First-principles data

Pd [Fm-3m]
functional: PBEsol
cell volume V (4 atoms): 58.43 Å³

InNi₂Si₂ [I4/mmm]
functional: PBEsol
unit-cell volume: 145.5 Å³
number of formula units Z: 2